Calculated properties

We ran HSE on Nb3Se2S4 (No. 156) and found that its theoretical electronic band gap is 0.0 eV.
When CsPr5Ru9Ir3Si10Bi2 (Pmm2) is calculated with r²SCAN, the shear modulus G is 61 GPa and the modulus of elasticity is 150 GPa.
When Cd5CaAs4 (No. 164) is calculated with PET-MAD-S 1.6 (machine-learned potential), the lowest zone-centre optic mode frequency (negative when imaginary) is 32.35 1/cm.
We ran r2SCAN+rVV10 on tetragonal HgCdTe2(100) [zincblende (110)] deposited on orthorhombic Bi2S3(100) and found that its work of separation is 0.220 J/m^2, its shortest interatomic distance across the interface is 2.71 Å and its interfacial dipole energy is 0.00857 eV.
We ran r²SCAN on Cs2Pd3ScF12 (R-3m) and found that its F 2p electron count per atom (filled states) is 5.6 and its occupied F 2p band centre relative to E_F is -4.46 eV.
We ran PET-OMat-S (machine-learned potential) on AlGaScN3 (No. 107) (under 10 GPa) and found that its cell volume per atom is 10 A^3/atom.
When AgAu14Sn (P4/mmm) is calculated with r²SCAN, the L* is 85, the CIE a* is 7, the colour coordinate b* is 17 and the metric chroma C*_ab is 18.
We ran r2SCAN+U on PtNiF6 (No. 148) (for T = 600 K) and found that its lattice thermal conductivity along the a axis within a single 100 nm grain is 3.8 W/m-K, its phonon thermal conductivity in the b direction inside one 100 nm grain is 3.8 W/m-K and its lattice thermal conductivity along the c axis within a single 100 nm grain is 5.1 W/m-K.
When NiLa2 (No. 189) is calculated with r²SCAN, the 5d-projected local density of states at the Fermi level per eV per lanthanum atom is 1.05, the 4f-projected local density of states at the Fermi level per eV per lanthanum atom is 0.098 and the 3d-projected local density of states at the Fermi level per eV per nickel atom is 0.49.
We ran GGA-PBEsol on K6S2Se (No. 139) and found that its static refractive index n(0) averaged over directions is 1.798 and its linear birefringence (e-ray index minus o-ray index) is 0.000.
When SnBi2S4 (No. 12) is calculated with r2SCAN+rVV10 shifted to the HSE06 gap, the RI (long-wavelength limit) is 3.55, the ε_∞ is 12.6, the n(589 nm) is 4.26, the Δn (long-wavelength limit) is 0.255, the birefringence (λ = 589 nm) is 0.510 and the photon energy at which the direct absorption coefficient reaches 1 μm⁻¹ is 1.16 eV.
When I4/mmm BaO2(001) on R-3m SnSb2Te4(0001) is calculated with r2SCAN+rVV10 with HSE06 band edges, the valence band offset ΔE_v (positive if lower in SnSb2Te4) is -1.00 eV and the conduction band offset ΔE_c (positive if lower in SnSb2Te4) is 2.64 eV.